Q: What does HSE06 hybrid DFT give for Y5Ir2O12 in C2/m (remark: doubtful: the cell isn't fully relaxed)?
A: The cell volume (Z = 2) is 500.0 Å³ and the volume per atom is 13.16 Å³.

Q: What does r2SCAN meta-GGA give for Na2CsAs in Fm-3m?
A: The cell volume (Z = 4) is 459.8 Å³.

Q: What does DFT (PBE) give for PbAu2 in I41/amd?
A: The cell volume V (12 atoms) is 268.7 Å³ and the volume per atom is 22.39 Å³.

Q: What does HSE06 hybrid DFT give for AuNaS3 in C2/c?
A: The unit cell volume is 526.9 Å³, the number of formula units Z is 4 and the volume per atom is 26.35 Å³.

Task: estimate the PBE+D3 result for MgLi3 in Fm-3m.
Answer: cell volume 317.3 Å³ and number of atoms in the cell 16

Q: What does r2SCANh give for YTe3 in Cmcm?
A: The unit cell volume is 489.8 Å³ and the number of formula units Z is 4.

Q: What does r2SCAN+rVV10 give for FeTlI3 in Pnma?
A: The cell volume is 662.8 Å³ and the number of formula units Z is 4.

Q: What does PET-OMat-S (machine-learned potential) give for InHfSe2 in R-3m?
A: The unit cell volume (hexagonal axes) is 336.4 Å³ and the number of formula units Z is 3.